Calculated properties

Calculations on a freestanding sheet of Bi2Sb2SeTe5 in C2/m (N = 2 layers) with PBE+D3(BJ) yield a cleavage energy of 0.4 J/m2.
With DFT (LDA), we obtain for a freestanding sheet of BiSnSbS4 in R3m (N = 2 layers) a cleavage energy of 0.2 J/m2.
Calculations on a sheet of Janus SnSSe in P3m1 (3 layers) with PBE+D3(BJ) yield a cleavage energy of 0.4 J/m2.
Calculations on a freestanding sheet of MoSSe in P6_3mc (N = 4 layers) with PBE+D3(BJ) yield a cleavage energy of 0.6 J/m2.
Calculations on a freestanding sheet of ZrSSe in R3m (layer number N = 1) with DFT (LDA) yield a cleavage energy of 0.3 J/m2.
Calculations on a sheet of β-GaSe in P63/mmc (1 layer) with r2SCAN+D3(BJ) yield a cleavage energy of 0.3 J/m2.
Calculations on a sheet of orthorhombic GeS in Pnma (3 layers) with rev-vdW-DF2 yield a cleavage energy of 0.5 J/m2.
Calculations on a freestanding sheet of NbSe2 in P6_3/mmc (N = 4 layers) with PBE+D3(BJ) yield a cleavage energy of 0.7 J/m2.
Calculations on a freestanding sheet of CaH2O2 in P-3m1 (layer number N = 1) with SevenNet-0+D3(BJ) (machine-learned potential) yield a cleavage energy of 0.5 J/m2.
Calculations on a freestanding sheet of Bi2SSeTe in R3m (layer number N = 1) with PBE+D3(BJ) yield a cleavage energy of 0.4 J/m2.
Calculations on a sheet of WMoSe4 in Pmma (3 layers) with PBE+D3(BJ) yield a cleavage energy of 0.6 J/m2.
With rev-vdW-DF2, we obtain for a freestanding sheet of SnGeBi4Te8 in C2/m (N = 2 layers) a cleavage energy of 0.3 J/m2.